Calculations on As2Nb [C2/m, No. 12] with PBE yield a unit cell volume (12 atoms) of 220.5 Å³.

Calculations on AsB3InPSb2 [I212121, No. 24] with PBEsol yield a unit cell volume of 588.5 Å³ and a number of atoms in the cell of 32.

With r²SCAN, we obtain for InN5P2Si [P212121, No. 19] a unit cell volume of 422.6 Å³, a number of formula units Z of 4 and a volume per atom of 11.74 Å³.

With PBE+D3(BJ), we obtain for Se4SnZr [P2/m, No. 10] a unit cell volume of 151.0 Å³ and a number of atoms in the cell of 6.

Calculations on CuAlSnS4 [I-4] with SevenNet-l3i5 (machine-learned potential) yield a unit cell volume (Z = 2) of 314.6 Å³.

Calculations on RhSb [P63/mmc, No. 194] with PBE yield a unit cell volume of 78.36 Å³ and a number of formula units Z of 2.

With PET-OMat-S (machine-learned potential), we obtain for FeO6Sb2Ti [Pmm2, No. 25] (remark: not the ground state) a unit cell volume (10 atoms) of 141.1 Å³ and a volume per atom of 14.11 Å³.

With r²SCAN, we obtain for GeIrTh [Pnma, No. 62] a unit cell volume of 246.7 Å³ and a number of atoms in the cell of 12.

Calculations on C2NScTa2 [P4/nmm, No. 129] with r²SCAN+rVV10 yield a unit cell volume of 133.0 Å³, a number of formula units Z of 2 and a volume per atom of 11.08 Å³.

With rev-vdW-DF2, we obtain for K3Ag3Sb2 [R-3m] a unit cell volume (hexagonal axes) of 746.0 Å³ and a number of formula units Z of 3.

Calculations on PtSiTa [Pnma, No. 62] with PBEsol yield a unit cell volume (12 atoms) of 179.0 Å³.

With PBEsol, we obtain for AlNbO4 [P21/c, No. 14] a unit cell volume (Z = 2) of 112.9 Å³ and a volume per atom of 9.411 Å³.

Calculations on Hf2S7SeZr2 [Cm, No. 8] with MACE-MPA-0 (machine-learned potential) yield a unit cell volume of 579.7 Å³ and a number of formula units Z of 2.

Calculations on Pt16ZrBi [C2/m] with PBEsol yield a unit cell volume of 565.3 Å³ and a number of formula units Z of 2.

With optB86b-vdW, we obtain for Cu a unit cell volume (4 atoms) of 46.59 Å³ and a volume per atom of 11.65 Å³.

Calculations on CdMgO3Zn [P3m1, No. 156] with PBEsol yield a unit cell volume of 79.37 Å³, a number of atoms in the cell of 6 and a volume per atom of 13.23 Å³.

Calculations on SnTe [Cmc21] with rev-vdW-DF2 yield a unit cell volume of 257.3 Å³, a number of formula units Z of 4 and a volume per atom of 32.17 Å³.

With r²SCAN, we obtain for AlN32RuSi14 [P1, No. 1] a unit cell volume (48 atoms) of 360.5 Å³.

With PET-MAD-S 1.6 (machine-learned potential), we obtain for ordered Hf2Al0.5Ga0.5 [P4/nbm, No. 125] a unit cell volume (12 atoms) of 238.6 Å³ and a volume per atom of 19.88 Å³.

Calculations on Ni3Sn [R-3m, No. 166] with PET-OMat-S (machine-learned potential) yield a unit cell volume (hexagonal axes, Z = 3) of 169.1 Å³.

Calculations on Hg3SSeTe [Imm2, No. 44] with r²SCAN yield a unit cell volume of 364.0 Å³ and a number of formula units Z of 2.

With revPBE+D3(BJ), we obtain for N2O8Zn3 [P21/c, No. 14] a unit cell volume of 262.9 Å³ and a number of formula units Z of 2.

With rVV10, we obtain for AgGaP2S4Se2 [P1, No. 1] a unit cell volume of 224.6 Å³, a number of formula units Z of 1 and a volume per atom of 22.46 Å³.

Calculations on Al2AsGa2In2Sb5 [P1, No. 1] with PBEsol yield a unit cell volume of 354.9 Å³, a number of atoms in the cell of 12 and a volume per atom of 29.57 Å³.